Calculated properties

r2SCAN gives SrLaRhO4 (No. 107) a mean Bader effective charge QB of Sr of 1.59 e, a mean Bader effective charge QB of La of 2.11 e, a mean Bader effective charge QB of Rh of 1.33 e and a mean Bader effective charge QB of O of -1.26 e.